At the DFT-PBEsol level, Mg4SiGeO8 [P3m1] shows a unit cell volume of 150.7 Å³, a number of formula units Z of 1 and a volume per atom of 10.77 Å³. At the DFT-r2SCAN level, Cr$_2$BiCaO$_8$ [#119] shows a unit cell volume (Z = 2) of 332.4 Å³.